Computed values

formula & space group & functional & lowest photon energy hν with α ≥ 10 μm⁻¹ [eV] & 589 nm reflectivity [%] & real part of the complex refractive index at 589 nm & extinction coefficient κ (λ = 589 nm) & real part of the complex refractive index at 193 nm & extinction coefficient κ (λ = 193 nm) \\
\hline
Ca3Al3Sn2VO14 & P321 & GGA-PBEsol & 2.308 & 19.14 & 2.550 & 0.109 & 1.888 & 0.826 \\
LaTaN$_{2}$O & No. 69 & GGA-PBEsol & 1.494 & 33.77 & 3.489 & 0.960 & 2.407 & 1.223 \\